CaLiO₄V (space group Cmcm) was studied in r²SCAN, where its vibrational free energy at 50 K equals 71 meV/atom, its vibrational free energy at 100 K equals 70 meV/atom, its vibrational free energy at 200 K equals 62 meV/atom, its vibrational free energy at 298 K equals 46 meV/atom, its vibrational free energy at 600 K equals -37 meV/atom and its vibrational free energy at 1000 K equals -201 meV/atom.
LuP₂Rb₃ (space group Ibam) was studied in r2SCAN+rVV10, where its calculated band gap equals 1.11 eV.